{"formula": "Mg5Pd2Au", "sg": "Pbam", "xc": "DFT-r2SCAN", "optical absorption per unit volume of a small spherical particle in water between 400 and 700 nm [μm²/μm³]": 23, "optical absorption per unit volume of a small spherical particle in water between 700 and 1350 nm [μm²/μm³]": 2.5}
{"formula": "CaNiGeSi", "sg": "Cmcm", "xc": "DFT-r2SCAN", "optical absorption per unit volume of a small spherical particle in water between 400 and 700 nm [μm²/μm³]": 19, "optical absorption per unit volume of a small spherical particle in water between 700 and 1350 nm [μm²/μm³]": 9.3}